Crystal  Space group  Method  Remark  Result
Zr4BN3  Cmmm  r2SCAN  -  net magnetic moment 0.00 μB per formula unit
tetragonal Cl1 Gd1 S1  P4/nmm, No. 129  LDA  another spin order may be lower  total magnetic moment per formula unit 7.00 μB
Mg2MnAlO5  Ima2  r2SCAN  another spin order may be lower  net magnetic moment 4.00 μB per formula unit
tetragonal Ag2 Ge5 Mg4 Pt4  I-4, No. 82  PBEsol  -  total spin moment 0.00 μB/formula unit
trigonal Ag1 Co2 Ru1  P3m1, No. 156  LDA  another spin order may be lower  total magnetic moment 2.86 μB per formula unit
tetragonal Bi1 Br1 Cd1 O2  I4mm, No. 107  r2SCAN+rVV10  -  net moment per formula unit 0.00 μB
PbGeO3  R-3  r2SCAN+rVV10  -  net magnetic moment 0.00 μB per formula unit
cubic B1 Pd3 Sr1  Pm-3m, No. 221  r2SCAN  -  M_tot per f.u. 0.00 Bohr magnetons